Simulation summary

r2SCAN run on Pt7Si2Bi(1 0 5) surface (I4/mmm, No. 139) finished: surface energy per unit area = 1.2 J/m^2